DFT results

BaCaMg [No. 107], +1% biaxial strain in the (110) plane by PBEsol → N(E) within ~0.2 eV of EF 1.077 states/eV per atom, ⟨vF⟩ 3.221 10⁵ m/s, total energy per atom referenced to zero strain 1.084 meV/atom, average in-plane stress (σxx + σyy)/2 (tensile > 0) 0.392 GPa
SrPt4P6 [C2/c] by HSE06 + SOC → intrinsic conductivity per unit relaxation time (σ/τ) along the best-conducting principal axis at T = 600 K 0.0033 ×10¹⁸ per Ω m s, intrinsic conductivity per unit relaxation time (σ/τ) along the best-conducting principal axis at T = 900 K 0.088 ×10¹⁸ per Ω m s, undoped electrical conductivity normalised by relaxation time τ (second principal axis, 600 K) 0.0026 ×10¹⁸ per Ω m s, undoped electrical conductivity normalised by relaxation time τ (second principal axis, 900 K) 0.069 ×10¹⁸ per Ω m s, smallest eigenvalue of the σ/τ tensor at zero doping and 600 K 0.0023 ×10¹⁸ per Ω m s, smallest eigenvalue of the σ/τ tensor at zero doping and 900 K 0.061 ×10¹⁸ per Ω m s
SrMn2Te3 [No. 164] by LDA (remark: not the ground state; doubtful: it includes the strain energy of another functional's geometry) → formation enthalpy -0.22 eV/atom
CeSmO2Cl2 [No. 99] by r²SCAN+U → local magnetic moment on Ce excluding the Sm 4f moments 0.94 Bohr magnetons
TaNiCu [No. 187] by r2SCAN → lattice parameter along the a axis 4.155 Å, cell parameter along the c axis 2.630 Å, crystallographic density Dx 12.80 g/cm³, mean distance to the closest neighbouring atom 2.476 Å
NaMoH2F8 [No. 66] by r²SCAN+U → magnetic moment per atom 0.00 μ_B/atom
Ga2Al4PNAs4 [No. 8] by PBEsol → min. optical phonon freq. at Γ (imag. as negative) 73.37 cm^-1
CuAgAu2 [P4/mmm] by LDA → volume per atom 15.0 A^3/atom
WNi2 [No. 71], on the lattice of WPt2 by rev-vdW-DF2 → N(E) within ~0.2 eV of EF 0.829 states/eV per atom, ⟨vF⟩ 3.364 10⁵ m/s
TiCuB [No. 63] by PBEsol → calculated bandgap 0.00 eV
Au5AgSb [P4/mmm] by HSE06 → N(E) within ~0.2 eV of EF 0.340 states/eV per atom
Nb4GaSnC2 [No. 187] by r2SCAN → elastic constant C11 290 GPa, elastic constant C12 95.3 GPa, elastic constant C13 141 GPa, elastic constant C33 270 GPa, elastic constant C44 118 GPa
Ta2Ni2Ru [No. 127] by r2SCAN → D(EF) 0.60 per eV per atom
CoAlRuCu [I4/mmm] by v2-sregTM → magnetic moment per atom 0.54 μ_B/atom
CoPd4Pt3 [No. 12] by r2SCAN → ρλ along the worst axis 15.1 ×10⁻¹⁶ Ω m², transport spin polarization 16 %
Ba2SrCaO4 [No. 10] by r2SCAN → formation energy relative to the convex hull 72 meV/atom, cohesive energy of the solid 5.27 eV/atom, crystallographic density Dx 5.30 g/cm³
ZnH2Se2O8 [No. 14], free holes by HSE06 + SOC (remark: The holes are so heavy that they may hop rather than move in bands, which the calculation assumes) → highest power factor normalised by the relaxation time at room temperature 10 ×10¹⁰ W/(m K² s), highest power factor normalised by the relaxation time at 600 K 14 ×10¹⁰ W/(m K² s), highest power factor normalised by the relaxation time at 900 K 15 ×10¹⁰ W/(m K² s)
cubic yttrium oxide, Pt_i by r²SCAN with HSE06 band edges (remark: further charges may be stable) → (3+/4+) transition level above the valence band 1.40 eV, (3+/4+) transition level below the conduction band 4.25 eV, (2+/3+) triple donor level above the valence band 1.57 eV, (2+/3+) triple donor level below the conduction band 4.08 eV, (0/2+) transition level above the valence band 2.38 eV, (0/2+) transition level below the conduction band 3.28 eV
AuRhSnSe3 [No. 63] by HSE06 → bandgap calculated with spin–orbit coupling (SOC) 0.00 eV
Ta2WO7 [No. 4] by r²SCAN+rVV10 → formation enthalpy -2.77 eV/atom
Tb2Ru3Ge5 [No. 72] by r2SCAN → elastic constant C11 270 GPa, elastic constant C12 99.0 GPa, elastic constant C13 80.4 GPa, elastic constant C22 270 GPa, elastic constant C23 101 GPa, elastic constant C33 239 GPa
Ni2PdSi4 [R-3m] by r2SCAN → volume per atom 13.6 A^3/atom
C12H18N2O4 [No. 2] by r²SCAN+rVV10 → formation energy relative to the convex hull 182 meV/atom, cohesive energy of the solid 4.62 eV/atom, crystallographic density Dx 1.44 g/cm³
Y2Cu2Zn [No. 71] by r2SCAN (remark: metallic, and in good metals electrons carry most of the heat) → Wiedemann–Franz estimate of κe at room temperature 15 W m⁻¹ K⁻¹, ratio of bulk to shear moduli (K/G) 3.11, longitudinal sound velocity vL 4.24 km/s, transverse sound velocity 2.01 km/s, average sound velocity 2.26 km/s, Debye characteristic temperature 250 K, κL,min 0.63 W m⁻¹ K⁻¹
ZnCuW2S8 [C2] by r²SCAN+rVV10 → volume per atom 21.1 A^3/atom
CoZn [No. 123] by r2SCAN → largest atomic magnetic moment 1.82 Bohr magnetons, magnetisation μ0M 0.00 T, modulus of the electron spin polarization P(EF) 0.00 %, FM stabilisation energy against the most favourable competing order -34 meV per magnetic atom
SrMgPd4Sb2 [No. 166] by r2SCAN → bulk elastic modulus 78 GPa
zircon dysprosium vanadate by optB86b-vdW+U → magnetic moment per atom 0.83 μ_B/atom
V2Ru3Si [No. 164], double counting: fixed, bands: r2scan, kelvin: 600 by r²SCAN+DMFT at 600 K with a fixed double counting → magnetic-ion share of the DMFT DOS at the gap edge where that share is smaller (0 if gapless or if a wide band sets the gap) 0.00 %
Ag(111)/NaCl(110) (rock salt structure) stack by r²SCAN+rVV10 with HSE06 band edges → ΦBn 2.87 eV; vs experiment: Ag on NaCl: Schottky barrier for electrons 4.3 eV (single crystal, evaporated Ag contact, photoelectric threshold and Fowler analysis, internal photoemission)
Li2HgRhF8 [No. 65] by r2SCAN → formation enthalpy -2.18 eV/atom
LiScAl2 [No. 123], (221) surface plane by r²SCAN+rVV10 → specific surface energy 1.30 J/m2